Simulation summary

| Compound | Space group | Theory | Result |
|---|---|---|---|
| Cu2Al2Te3S | C2 | r2SCAN+rVV10 | centroid of the Cu-projected phonon DOS 121 cm^-1; centroid of the Al-projected phonon DOS 291 cm^-1; centroid of the Te-projected phonon DOS 119 cm^-1; centroid of the S-projected phonon DOS 265 cm^-1 |
| triclinic Rb2Cu(H2P2O7)2·2H2O | P-1 | r2SCAN | centroid of the Rb-projected phonon DOS 70 cm^-1; centroid of the Cu-projected phonon DOS 195 cm^-1; centroid of the H-projected phonon DOS 1620 cm^-1; centroid of the P-projected phonon DOS 632 cm^-1; centroid of the O-projected phonon DOS 489 cm^-1 |